{"formula": "LaZn2", "sg": "P63/mmc", "xc": "r²SCAN", "interband ε2 (3 eV)": 7.9, "interband ε2 (5 eV)": 8.6}
{"formula": "Ca3Pd2Sn3", "sg": "C2/m", "xc": "r²SCAN", "states at the Fermi level [per eV per atom]": 0.44}
{"formula": "Tl2PbS3", "sg": "Immm", "xc": "HSE", "computed band gap with spin-orbit coupling [eV]": 0.00}
{"formula": "BaBiNbO6", "sg": "P-31c", "case": "conduction electrons", "xc": "HSE06 + spin-orbit coupling", "Seebeck coefficient at 600 K (doping 1e+18 per cm³) [μV/K]": -611, "Seebeck coefficient at 600 K (doping 1e+19 per cm³) [μV/K]": -413, "Seebeck coefficient at 600 K (doping 1e+20 per cm³) [μV/K]": -218, "Seebeck coefficient at 600 K (doping 1e+21 per cm³) [μV/K]": -50}
{"formula": "RhPtCu", "sg": "P3m1", "xc": "r²SCAN", "electrons per atom (filled shells, Rh 4d)": 8.2, "band centre from the Fermi level (filled shells, Rh 4d) [eV]": -2.97, "electrons per atom (filled shells, Pt 5d)": 9.0, "band centre from the Fermi level (filled shells, Pt 5d) [eV]": -3.60, "electrons per atom (filled shells, Cu 3d)": 9.8, "band centre from the Fermi level (filled shells, Cu 3d) [eV]": -2.39}
{"formula": "amorphous Ta55Hf45 oxide", "xc": "r2SCAN+rVV10", "remark": "a learned potential made the glass", "Cahill-Pohl minimum thermal conductivity at 300 K [W/(m K)]": 0.81, "Cahill-Pohl minimum thermal conductivity at high temperature [W/(m K)]": 0.88, "longitudinal speed of sound [km/s]": 4.26, "transverse speed of sound [km/s]": 2.28}
{"formula": "NiAuZn2", "sg": "I4/mmm", "xc": "r²SCAN", "shear modulus [GPa]": 44.5, "Young's modulus [GPa]": 122, "Poisson ratio": 0.37, "density [g/cm³]": 11.8, "hydrostatic bulk modulus [GPa]": 154, "universal anisotropy index": 1.3}
{"formula": "LiTl2Np3O12", "sg": "R-3m", "xc": "r²SCAN", "electron density of states mass [m_e]": 18, "effective density of conduction states at 300 K [per cm³]": 2e+21, "distance to the next conduction band [eV]": 0.00, "hole mass [m_e]": 2.3, "hole density of states mass [m_e]": 2.3, "effective density of valence states at 300 K [per cm³]": 8.6e+19}
{"formula": "HfV2O", "sg": "Cmmm", "xc": "MACE-MPA-0 (machine-learned potential)", "remark": "doubtful: the cell is unstable against strain in DFT", "bulk modulus [GPa]": 146}
{"formula": "UNi2B2C", "sg": "I4/mmm", "xc": "GGA-PBEsol", "density of states within about 0.4 eV of the Fermi level [states/eV per atom]": 1.001, "largest spin moment on one atom [μB]": 0.839}
{"formula": "Ti4Fe", "sg": "I4/m", "case": "at 6 GPa", "xc": "MACE-MPA-0 (machine-learned potential)", "lowest optical phonon at the zone centre (negative if imaginary) [cm⁻¹]": 91.15}
{"formula": "ordered In0.125Al0.875N", "sg": "Cm", "xc": "r²SCAN", "mean longitudinal polar phonon [meV]": 105}